Task: estimate the r²SCAN result for beta-ZrSi (Cmcm) (at 600 K).
Answer: frequency below which heat is carried (50%) 99 cm-1 and frequency below which heat is carried (90%) 164 cm-1

Q: What does r²SCAN give for double perovskite barium indium tantalate (temp. 600 K)?
A: The frequency below which heat is carried (50%) is 83 cm-1 and the frequency below which heat is carried (90%) is 292 cm-1.

Task: estimate the r²SCAN+rVV10 result for CrZr3S8 (R-3m) (at 300 K).
Answer: frequency below which heat is carried (50%) 35 cm-1 and frequency below which heat is carried (90%) 104 cm-1

Q: What does r²SCAN give for NaGdO2 (I4_1/amd) (temp. 300 K)?
A: The frequency below which heat is carried (50%) is 47 cm-1 and the frequency below which heat is carried (90%) is 233 cm-1.

Q: What does r²SCAN+rVV10 give for ordered AuTe0.5S0.5 (Cm) (temp. 600 K)?
A: The frequency below which heat is carried (50%) is 34 cm-1 and the frequency below which heat is carried (90%) is 80 cm-1.

Q: What does r²SCAN give for BiB2O4F (P32) (at 300 K)?
A: The frequency below which heat is carried (50%) is 43 cm-1 and the frequency below which heat is carried (90%) is 344 cm-1.

Q: What does r²SCAN give for Pd21Ge8 (I4_1/a) (temp. 300 K)?
A: The frequency below which heat is carried (50%) is 29 cm-1 and the frequency below which heat is carried (90%) is 118 cm-1.

Task: estimate the r²SCAN result for La5O2NS4 (C2/m) (temp. 600 K).
Answer: frequency below which heat is carried (50%) 46 cm-1 and frequency below which heat is carried (90%) 117 cm-1

Task: estimate the r²SCAN result for Al5As2PSe3 (Pmm2) (at 300 K).
Answer: frequency below which heat is carried (50%) 56 cm-1 and frequency below which heat is carried (90%) 134 cm-1

Task: estimate the r²SCAN result for Na4SiO4 (P-1) (at 600 K).
Answer: frequency below which heat is carried (50%) 72 cm-1 and frequency below which heat is carried (90%) 239 cm-1

Q: What does r²SCAN give for Mg2SiO4 (P-3m1) (at 300 K)?
A: The frequency below which heat is carried (50%) is 128 cm-1 and the frequency below which heat is carried (90%) is 303 cm-1.

Task: estimate the r²SCAN+rVV10 result for Ag2MgSnTe4 (I-42m) (temp. 300 K).
Answer: frequency below which heat is carried (50%) 21 cm-1 and frequency below which heat is carried (90%) 64 cm-1